DFT results

With r2SCAN with HSE06 band edges, we obtain for an interstitial hydrogen atom in ordered Cd0.5Zn0.5S (Pmc2_1) (defect formation energy minimized over growth conditions) a ΔHf (EF = E_VBM + Eg/2) of 1.53 eV. Calculations on an interstitial hydrogen atom in CuNbS3 (Pnma) (defect formation energy minimized over growth conditions) with r2SCAN with HSE06 band edges yield a ΔHf (EF = E_VBM + Eg/2) of 0.92 eV. Calculations on tellurium-site arsenic in marcasite-type OsTe2 (defect formation energy minimized over growth conditions) with r2SCAN with HSE06 band edges yield a ΔHf (EF = E_VBM + Eg/2) of 0.69 eV. Calculations on N on Se's site in beta-GeSe2 (P21/c) (site 4e at 0.43 0.17 0.4, in the growth that favours it most) with r2SCAN+rVV10 with HSE06 band edges yield a ΔHf (EF = E_VBM + Eg/2) of 2.37 eV. With r2SCAN+rVV10 with HSE06 band edges, we obtain for C on As's site in chalcopyrite MgSnAs2 (I-42d) (in the growth that favours it most) a ΔHf (EF = E_VBM + Eg/2) of 2.78 eV. Calculations on a vacancy on the gallium sublattice in AgCuGa2Se4 (I-4) (Wyckoff position 2d (0, 0.5, 0.75), growth conditions most favorable for the defect) with r2SCAN with HSE06 band edges (remark: further charges may be stable) yield a ΔHf (EF = E_VBM + Eg/2) of 1.37 eV. With r2SCAN with HSE06 band edges, we obtain for N on O's site in ZnZrNb2O8 (P2) (site 2e at 0.28 0.8 0.81, in the growth that favours it most) (remark: further charges may be stable) a ΔHf (EF = E_VBM + Eg/2) of 2.11 eV. With r2SCAN with HSE06 band edges, we obtain for strontium-site lithium in double perovskite Sr2DyNbO6 (defect formation energy minimized over growth conditions) a ΔHf (EF = E_VBM + Eg/2) of 0.75 eV. With r2SCAN with HSE06 band edges, we obtain for interstitial H in Y3TaO7 (C2221) (in the growth that favours it most) a ΔHf (EF = E_VBM + Eg/2) of 0.77 eV. With r2SCAN+rVV10 with HSE06 band edges, we obtain for zinc-site aluminum in ordered Cd0.25Zn0.75Te (P-43m) (defect formation energy minimized over growth conditions) a ΔHf (EF = E_VBM + Eg/2) of 0.16 eV. Calculations on sulfur-site chlorine in Sc2TeS2 (Immm) (defect formation energy minimized over growth conditions) with r2SCAN+rVV10 with HSE06 band edges (remark: further charges may be stable) yield a ΔHf (EF = E_VBM + Eg/2) of 0.22 eV. With r2SCAN+rVV10 with HSE06 band edges, we obtain for a vacancy on the mercury sublattice in ordered Hg0.25Cd0.75Te (I-42m) (defect formation energy minimized over growth conditions) a ΔHf (EF = E_VBM + Eg/2) of 1.19 eV. Calculations on germanium-site nitrogen in La2GeI2 (R-3m) (defect formation energy minimized over growth conditions) with r2SCAN+rVV10 with HSE06 band edges yield a ΔHf (EF = E_VBM + Eg/2) of 1.26 eV. Calculations on silicon-site aluminum in ZnSiAsP (Cc) (defect formation energy minimized over growth conditions) with r2SCAN with HSE06 band edges yield a ΔHf (EF = E_VBM + Eg/2) of -0.03 eV. With r2SCAN with HSE06 band edges, we obtain for sulfur-site chlorine in NdPS (Pnma) (growth environment most conducive to this defect, lattice site 4c (0.48, 0.25, 0.69)) a ΔHf (EF = E_VBM + Eg/2) of -0.34 eV. Calculations on antisite aluminum on the indium sublattice in ordered In0.75Al0.25As (P-43m) (defect formation energy minimized over growth conditions) with r2SCAN+rVV10 with HSE06 band edges yield a ΔHf (EF = E_VBM + Eg/2) of 0.06 eV.